{"formula": "ordered RbBr0.5Cl0.5", "sg": "No. 123", "xc": "PET-OMAD-S (machine-learned potential)", "average linear thermal expansion coefficient at 300 K [ppm/K]": 39.00, "Grüneisen coefficient at a temperature of 300 K": 1.583, "Cp at 300 K [J/(mol K)]": 52.00, "entropy at 298.15 K [J/(mol K)]": 103.30}
{"formula": "perovskite CaRhO3", "case": "double counting: following, kelvin: 600", "xc": "PBEsol+DMFT at 600 K", "minimum of the magnetic-ion character at the VBM and at the CBM (DMFT, 0 if gapless or if the gap is set by a wide band) [%]": 0.0, "electronic heat capacity coefficient by DMFT [mJ/(mol K²)]": 28.5}